Computed values

MgAgZn2 [I4/mmm] was studied in r2SCAN, where its volume of the conventional unit cell (8 atoms) equals 128.2 Å³ and its volume per atom equals 16.02 Å³.
monoclinic YCuTe₂ [P2/m] was studied in HSE06, where its volume of the conventional unit cell (Z = 2) equals 226.3 Å³ and its volume per atom equals 28.29 Å³.
Within PBE+D3(BJ), wurtzite GaAs is found to have a volume of the conventional unit cell (4 atoms) of 92.57 Å³.
Within PET-MAD-S 1.6 (machine-learned potential), KN3 [P4/mmm] is found to have a volume of the conventional unit cell (4 atoms) of 69.23 Å³.
rhombohedral Ir₄Cd [R3̄m] was studied in r2SCAN, where its volume of the conventional unit cell (hexagonal axes) equals 226.5 Å³ and its number of atoms in the cell equals 15.
monoclinic TiMoH [Cm] was studied in MACE-MPA-0 (machine-learned potential), where its volume of the conventional unit cell (Z = 2) equals 69.79 Å³ and its volume per atom equals 11.63 Å³.
Zr4Mn5Co7Ir4 [I-4] was studied in r2SCAN, where its volume of the conventional unit cell equals 584.8 Å³, its number of formula units Z equals 2 and its volume per atom equals 14.62 Å³.
trigonal LaLu₂Pt₂ [P3m1] was studied in PBEsol, where its volume of the conventional unit cell (5 atoms) equals 120.9 Å³.
KAg2AsO4 [I-42m] was studied in r2SCAN, where its volume of the conventional unit cell (Z = 2) equals 244.8 Å³ and its volume per atom equals 15.30 Å³.
PdP2 [C2/c] was studied in MACE-MPA-0 (machine-learned potential), where its volume of the conventional unit cell equals 205.2 Å³, its number of atoms in the cell equals 12 and its volume per atom equals 17.10 Å³.
Within r²SCAN+U, tetragonal FeOCl [I4₁md] is found to have a volume of the conventional unit cell of 385.9 Å³ and a number of formula units Z of 8.
Within r²SCAN+rVV10, monoclinic La₂AtBr₅ [Pm] is found to have a volume of the conventional unit cell (Z = 1) of 261.8 Å³.